LaHgO6I (P312) / PBEsol / elastic constant C13: 81.52 GPa / elastic constant C33: 126.7 GPa / elastic constant C44: 43.60 GPa / Poisson's ratio (Hill average): 0.367 / longitudinal speed of sound in a polycrystal: 4.800 km/s / transverse speed of sound in a polycrystal: 2.203 km/s